GdSb(100) [Fm-3m] grown on TiN(100) [Fm-3m] by r²SCAN+rVV10 -> work of separation 0.918 J/m², shortest distance across 2.66 Å, contact potential 1.25 eV
C(0001) [P6$_3$/mmc] grown on LaVO$_4$(011) [P2$_1$/c] by r²SCAN+rVV10 (remark: this method failed a lab check: work of separation) -> work of separation 0.209 J/m²
Zr$_3$O(0001) [R-3c] grown on AlN(11-20) [P6$_3$mc] by r²SCAN+rVV10 (remark: this method failed a lab check: work of separation) -> work of separation 2.88 J/m²
MgAg(111) [Pm-3m] grown on CoAsS(010) [Pca2$_1$] by r²SCAN+rVV10 (remark: this method failed a lab check: work of separation) -> work of separation 1.38 J/m²
FeNi$_3$(100) [Pm-3m] grown on Zn$_3$P$_2$(001) [P4$_2$/nmc] by r²SCAN+rVV10 (remark: this method failed a lab check: work of separation) -> work of separation 3.10 J/m²
Gd$_2$O$_3$(110) [Ia-3] grown on PbSe(110) [Fm-3m] by r²SCAN+rVV10 -> work of separation 0.80 J/m², shortest distance across 2.25 Å, interface dipole -1.27 eV
MoTe$_2$(0001) [P6$_3$/mmc] grown on ThS$_2$(001) [Pnma], coincidence cell 2 by r²SCAN+rVV10 -> work of separation 0.363 J/m², shortest distance across 3.30 Å, interface dipole -0.294 eV
ZnO(11-20) [P6$_3$mc] grown on ZnGeP$_2$(100) [I-42d] by r²SCAN+rVV10 -> work of separation 1.49 J/m², shortest distance across 1.79 Å, interface dipole 0.65 eV
Pt(111) [Fm-3m] grown on BN(0001) [P6$_3$/mmc] by r²SCAN+rVV10 (remark: this method failed a lab check: work of separation) -> work of separation 0.588 J/m²
LiCl(100) [Fm-3m] grown on Ba$_3$GeO(010) [Pnma] by r²SCAN+rVV10 -> work of separation 0.34 J/m², shortest distance across 1.77 Å, interface dipole -0.73 eV
MgF$_2$(101) [P4$_2$/mnm] grown on CaMg$_2$Sb$_2$(0001) [P-3m1] by r²SCAN+rVV10 -> work of separation 0.59 J/m², shortest distance across 2.03 Å, interface dipole -0.45 eV
P63/mmc Ru(10-10) on I4/mmm Ba2PbO4(001) by r²SCAN+rVV10 (remark: this method failed a lab check: work of separation) -> work of separation 2.19 J/m²